Simulation summary

shandite-type Co₃InSnS₂, 600 K by r²SCAN -> κph 2.6 W/mK, lattice contribution to thermal conductivity in the isotopically pure limit 2.6 W/mK, lattice thermal conductivity at a grain size of 100 nm 2.2 W/mK, phonon thermal diffusivity Dph 0.99 mm²/s, CV/V 2.62 MJ/(m³ K), anharmonic phonon linewidth as a percentage of phonon frequency (weighted by heat capacity) 3.8
NiGe₂ (Pnnm, no. 58) by r²SCAN -> elastic constant C44 33.2 GPa, elastic constant C55 94.6 GPa, elastic constant C66 84.1 GPa
K₃Gd₃P₄S₁₆ (C2/c, no. 15) by r²SCAN+rVV10 -> energy above hull (E_hull) 0.0 meV/atom, cohesive energy (E_coh) 4.30 eV atom⁻¹, density 3.04 g/cm3
NiPd4 (I4/mmm) by r²SCAN -> d ln M/d ln V 0.40, K 185 GPa
UO₂Br₂ (Pnma, no. 62) by r²SCAN + spin-orbit coupling -> valence-band spin splitting 0.00 meV, valence-band spin-splitting coefficient α 0.00 eV Å, magnitude of the conduction-band spin splitting 0.00 meV, spin-splitting coefficient αCB 0.00 eV Å
C₁₆H₂₈N₂O₅S (P1, no. 1) by r²SCAN+rVV10 shifted to the HSE06 gap -> optical absorption edge at 1 μm⁻¹ (direct transitions only) 6.24 eV, calculated E_onset − Eg 0.03 eV, optical absorption edge at 10 μm⁻¹ (direct transitions only) 6.59 eV, 589 nm absorption coefficient due to k-conserving transitions 0.00 per μm, maximum theoretical PV efficiency for a 0.5-micrometer-thick absorber (direct absorption only) 0.0 %
Mn₂Fe (Cmcm, no. 63) by r²SCAN -> lightness (L*) 78, colour parameter a* 3, CIELAB b* 3, CIELAB chroma C* 4
Sr₂CuF₆ (Cmce, no. 64), start: HSE06 by spin-polarised G0W0@HSE06 -> height of the lowest empty d state above the conduction band bottom from one-shot GW on top of HSE06 0.00 eV
2H-WSe₂ (P6₃/mmc, no. 194), Sn atom occupying a W lattice site by DD-RSH-CAM -> E_ZPL (electron capture, initial charge 0) 0.90 eV, Franck-Condon shift dFC for capture of an electron by a center of charge 0 0.06 eV, emission peak energy for radiative electron capture in charge state 0 0.85 eV, emission FWHM at room temperature for electron capture in charge state 0 0.13 eV
a-Zr₀.₈Ta₀.₂O₂.₁/GaN by r²SCAN with hybrid band edges (remark: a learned potential made the glass) -> hole tunneling barrier 1.047 eV
IrPdCuAl (F-43m) by SOGGA11 -> electronic density of states near the Fermi level (within about 0.2 eV) 0.397 states/eV per atom, average Fermi velocity 5.200 10⁵ m/s
MgTiO(BO3) (Pmc21) by HSE06 -> magnitude of the largest Ti magnetic moment within atomic spheres 0.69 Bohr magnetons